Calculations on B2 TmMg (Pm-3m) with r²SCAN yield a reflectance at 450 nm of 52 %, a reflectance at 550 nm of 55 %, a reflectance at 633 nm of 57 % and a reflectance at 650 nm of 57 %.

With r²SCAN, we obtain for Fe2MnSn (I4mm) an abs(m_spin) on Fe (SOC) of 2.73 μB and an abs(m_spin) on Mn (SOC) of 3.73 μB.